DFT results

- tetragonal Nb<sub>5</sub>Mo<sub>3</sub> (space group P4/mmm): vdW-DF2 calculated band gap 0.00 eV
- TiVInC (space group P63mc): DFT (r2SCAN) ρ<sub>ab</sub> (phonon-limited, 300 K) 43.77 μΩ·cm, 300 K lattice-scattering resistivity along c 50.31 μΩ·cm, electron-phonon interaction constant lambda 0.550, electronic mean free path ℓ at 300 K 8.532 nm
- rhombohedral Ba<sub>3</sub>UVS<sub>6</sub> (space group R-3c), 600 K: r²SCAN+rVV10 median phonon MFP for thermal transport 19 nm, median speed of heat-carrying phonons 2.4 km s⁻¹, median heat-carrier lifetime 6.8 ps
- trigonal Mg<sub>2</sub>Ga<sub>2</sub>Te<sub>2</sub>S<sub>3</sub> (space group P-3m1): r²SCAN + spin-orbit coupling valence-band spin splitting 0.00 meV, coefficient α of the SOC-induced valence-band spin splitting 0.00 eV Å, magnitude of the conduction-band spin splitting 0.00 meV, conduction-band spin-splitting coefficient α 0.00 eV Å
- rhombohedral SiAsTe<sub>3</sub> (space group R-3), p-type carriers: r²SCAN + spin-orbit coupling (remark: The undoped crystal's own electrons and holes change the coefficient by 10 μV/K or more up to 10¹⁸ per cm³ at 600 K and up to 10¹⁹ at 900 K, and the second set's often at heavier doping and lower temperature too. Those values hang on the gap, and on giving electrons and holes the same relaxation time. r2SCAN usually makes a gap too narrow. HSE06 gives these bands a gap of 0.89 eV) thermopower at 600 K for a doping level of 1e+18 cm⁻³ 598 μV/K, thermopower at 600 K for a doping level of 1e+19 cm⁻³ 418 μV/K, thermopower at 600 K for a doping level of 1e+20 cm⁻³ 222 μV/K, thermopower at 600 K for a doping level of 1e+21 cm⁻³ 63 μV/K
- a-ZrO<sub>2</sub>, La dopant on a Zr site (La<sub>Zr</sub>), arithmetic mean over sites: hybrid DFT (HSE06) (remark: this method failed its lab check; a learned potential made the glass) acceptor level (0/−) above E<sub>v</sub> 0.99 eV, acceptor level (0/−) below E<sub>c</sub> 4.22 eV
- amorphous tin indium gallium zinc oxide (In/(Sn+In+Ga+Zn) = 0.24, Ga/(Sn+In+Ga+Zn) = 0.21, Zn/(Sn+In+Ga+Zn) = 0.16): r²SCAN+rVV10 (remark: a learned potential made the glass) harmonic lattice specific heat C<sub>V</sub> at 100 K 0.174 J g⁻¹ K⁻¹, harmonic lattice specific heat C<sub>V</sub> at 150 K 0.256 J g⁻¹ K⁻¹, harmonic lattice specific heat C<sub>V</sub> at 200 K 0.319 J g⁻¹ K⁻¹, harmonic lattice specific heat C<sub>V</sub> at 250 K 0.366 J g⁻¹ K⁻¹, harmonic lattice specific heat C<sub>V</sub> at 300 K 0.400 J g⁻¹ K⁻¹, harmonic lattice specific heat C<sub>V</sub> at 400 K 0.444 J g⁻¹ K⁻¹
- YMg14Si (space group Amm2): DFT (r2SCAN) unscreened plasma frequency 4.07 eV, √⟨v_F²⟩ 6.08 ×10⁵ m/s, λ × ρ<sub>0</sub> 19.5 ×10⁻¹⁶ Ω m², ħω_p,min 3.48 eV, maximum plasma energy ħω_p 4.43 eV, ρ × λ (best axis) 16.6 ×10⁻¹⁶ Ω m²
- C16H24N2NiO14S2 (space group P-1): r²SCAN+rVV10 magnitude of C<sub>Q</sub>(Ni) 9.42 MHz, highest Ni NQR frequency 4.88 MHz, zz component of the S electric-field-gradient tensor in its principal axis system -20.4 ×10²¹ V/m², EFG asymmetry parameter η at the S site 0.89, magnitude of C<sub>Q</sub>(S) 34.3 MHz, highest S NQR frequency 19.3 MHz
- Hf2MnNi3 (space group P63/mmc): DFT (r2SCAN) zz component of the Hf electric-field-gradient tensor in its principal axis system 3.23 ×10²¹ V/m², EFG asymmetry parameter η at the Hf site 0.50, magnitude of C<sub>Q</sub>(Hf) 263 MHz, highest Hf NQR frequency 55.0 MHz, zz component of the Mn electric-field-gradient tensor in its principal axis system -2.86 ×10²¹ V/m², EFG asymmetry parameter η at the Mn site 0.02
- cubic Ca<sub>3</sub>GeO<sub>5</sub> (space group P-43m), lattice parameters set to Sr<sub>3</sub>GeO<sub>5</sub> values: DFT (r2SCAN) softest optical mode frequency at q = 0 (negative if unstable) -79.00 cm^-1, direction-averaged optical dielectric constant 3.255, direction-averaged n(0) 1.804, double refraction (n<sub>e</sub> − n<sub>o</sub>) 0.000
- rhombohedral zinc titanium nitride (space group R-3m): DFT (r2SCAN) V/N 9.8 Å3/atom
- K2MgH4 (space group I4/mmm), Sm on K's site, in equilibrium with the phases into which the crystal would decompose: r²SCAN with HSE06 band edges formation energy ΔE<sub>f</sub> with the Fermi level at the center of the bandgap -0.32 eV
- In<sub>0.125</sub>Ga<sub>0.875</sub>As<sub>0.1875</sub>Sb<sub>0.8125</sub>/Al<sub>0.1875</sub>Ga<sub>0.8125</sub>Sb grown on GaSb(001): HSE06 + spin-orbit coupling CBM of Al<sub>0.1875</sub>Ga<sub>0.8125</sub>Sb relative to In<sub>0.125</sub>Ga<sub>0.875</sub>As<sub>0.1875</sub>Sb<sub>0.8125</sub> 0.420 eV, VBM of In<sub>0.125</sub>Ga<sub>0.875</sub>As<sub>0.1875</sub>Sb<sub>0.8125</sub> relative to Al<sub>0.1875</sub>Ga<sub>0.8125</sub>Sb 0.0249 eV, calculated energy gap of In<sub>0.125</sub>Ga<sub>0.875</sub>As<sub>0.1875</sub>Sb<sub>0.8125</sub> 0.355 eV, calculated energy gap of Al<sub>0.1875</sub>Ga<sub>0.8125</sub>Sb 0.800 eV
- F-43m GaAs(110) on I4/mmm Bi2O2Te(103): r²SCAN+rVV10 with HSE06 band edges VBM of GaAs relative to Bi<sub>2</sub>O<sub>2</sub>Te -0.0320 eV, CBM of GaAs relative to Bi<sub>2</sub>O<sub>2</sub>Te 1.07 eV
- triclinic RbSbS<sub>2</sub> (space group P-1): r²SCAN+rVV10 number of 4p electrons per rubidium atom in filled states 6.0, occupied Rb 4p band center relative to the valence band maximum -10.16 eV, number of 5s electrons per antimony atom in filled states 1.8, occupied Sb 5s band center relative to the valence band maximum -8.16 eV, number of 5p electrons per antimony atom in filled states 2.5, number of 3p electrons per sulfur atom in filled states 4.8
- hexagonal Ti<sub>2</sub>Zn<sub>3</sub>Ge (space group P6<sub>3</sub>/mmc): DFT (r2SCAN) largest atomic magnetic moment 0.87 Bohr magnetons, spontaneous magnetization 0.00 T, absolute value of the spin polarization at E<sub>F</sub> 0.00 %, ferromagnetic stabilization energy relative to the lowest competing magnetic order -13.7 meV per magnetic atom
- tetragonal Y<sub>2</sub>MgAu<sub>4</sub>In (space group P4/mmm): DFT (r2SCAN) reflectivity at 450 nm 46 %, reflectivity at 550 nm 66 %, reflectivity at 633 nm 73 %, reflectivity at 650 nm 73 %
- orthorhombic CoNiCuGe<sub>2</sub> (space group Pmma): DFT (r2SCAN) V/N 12.7 Å3/atom
- Be(OH)2 (space group P212121): DFT (r2SCAN) k²_max (thickness-shear mode) 8.1 %, highest e<sub>31</sub>,f under substrate clamping 0.46 C m⁻², maximum piezoelectric energy-harvesting figure of merit (FOM) 4.8 GPa
- rhombohedral cadmium carbodiimide (space group R-3m): the Bethe-Salpeter equation for an X-ray absorption spectrum (on r²SCAN's bands) BSE absorption cross-section at the first N K-edge peak 2.15 Mb
- hexagonal URuSb (space group P-62m): DFT (r2SCAN) U magnetic moment 2.19 Bohr magnetons
- tetragonal BaCrNiAs<sub>2</sub> (space group I-4m2), under biaxial strain of +1.2% in the (100) plane: r²SCAN+rVV10 (remark: doubtful) net spin moment 0.40 μB per atom
- Ia-3 Sc2O3(100) on Immm Rb2PtS2(001): r²SCAN+rVV10 ideal work of separation (W<sub>sep</sub>) 1.31 J m-2, minimum distance across the interface d<sub>min</sub> 2.60 Å, interface dipole Δ 4.46 eV